With DFT-PBEsol, we obtain for Ti5Te (Cmmm, #65) a volume of the unit cell (12 atoms) of 205.1 Å³ and a volume per atom of 17.09 Å³.
With DFT (LDA), we obtain for monoclinic Ag3VO4 a volume of the unit cell (32 atoms) of 425.0 Å³ and a volume per atom of 13.28 Å³.
With DFT (r2SCAN), we obtain for GeSi (P-6m2, #187) a volume of the unit cell of 171.2 Å³, a number of formula units Z of 4 and a volume per atom of 21.40 Å³.
With DFT (r2SCAN), we obtain for stannite Cu2MnSnSe4 a volume of the unit cell (16 atoms) of 380.1 Å³.